Calculated properties

When p-type transport in trigonal Au7P10I (P-31m) is calculated with r2SCAN+SOC (remark: The undoped crystal's own electrons and holes change the coefficient by 10 μV/K or more up to 10¹⁸ per cm³ at 600 K and up to 10¹⁹ at 900 K, and the second set's often at heavier doping and lower temperature too. Those values, of which some even have their sign reversed, hang on the gap, and on giving electrons and holes the same relaxation time. r2SCAN usually makes a gap too narrow. HSE06 gives these bands a gap of 0.83 eV), the Seebeck coefficient S at room temperature and doping concentration 1e+18 cm⁻³ is 615 uV/K, the Seebeck coefficient S at room temperature and doping concentration 1e+19 cm⁻³ is 417 uV/K, the Seebeck coefficient S at room temperature and doping concentration 1e+20 cm⁻³ is 223 uV/K and the Seebeck coefficient S at room temperature and doping concentration 1e+21 cm⁻³ is 50 uV/K.
When electrons in La2Zn6Ge3 (P-62m) is calculated with HSE06+SOC, the Seebeck coefficient S at room temperature and doping concentration 1e+18 cm⁻³ is -35 uV/K, the Seebeck coefficient S at room temperature and doping concentration 1e+19 cm⁻³ is -35 uV/K, the Seebeck coefficient S at room temperature and doping concentration 1e+20 cm⁻³ is -36 uV/K and the Seebeck coefficient S at room temperature and doping concentration 1e+21 cm⁻³ is -18 uV/K.
When holes in CaYBiSe4 (P2/m) is calculated with HSE06+SOC, the Seebeck coefficient S at room temperature and doping concentration 1e+18 cm⁻³ is 444 uV/K, the Seebeck coefficient S at room temperature and doping concentration 1e+19 cm⁻³ is 261 uV/K, the Seebeck coefficient S at room temperature and doping concentration 1e+20 cm⁻³ is 161 uV/K and the Seebeck coefficient S at room temperature and doping concentration 1e+21 cm⁻³ is 78 uV/K.
When conduction electrons in tetragonal SrO2 (I4/mmm) is calculated with r2SCAN+SOC, the Seebeck coefficient S at room temperature and doping concentration 1e+18 cm⁻³ is -450 uV/K, the Seebeck coefficient S at room temperature and doping concentration 1e+19 cm⁻³ is -256 uV/K, the Seebeck coefficient S at room temperature and doping concentration 1e+20 cm⁻³ is -96 uV/K and the Seebeck coefficient S at room temperature and doping concentration 1e+21 cm⁻³ is -92 uV/K.